DFT results

Al2PAs (space group P-4m2)
functional: LDA
volume of the conventional unit cell: 84.51 Å³
number of formula units Z: 1
volume per atom: 21.13 Å³

thortveitite-type Ca2As2O7
functional: r²SCAN+rVV10
volume of the unit cell (Z = 2): 313.1 Å³
volume per atom: 14.23 Å³

BaAg2SnS2Te2 (space group C2)
functional: r²SCAN+SOC
unit cell volume (16 atoms): 480.9 Å³

Na2BaP2 (space group I4/mmm)
functional: HSE06
unit-cell volume: 246.5 Å³
number of formula units Z: 2
volume per atom: 24.65 Å³